Simulation summary

## BaTiO3 in Amm2, partner: Ag(111), face: (1 0 0)
r2SCAN+rVV10 results
Wad on Ag(111) (r²SCAN+rVV10): 0.89 J/m2
r2SCAN+rVV10 wetting ratio with Ag(111): 0.38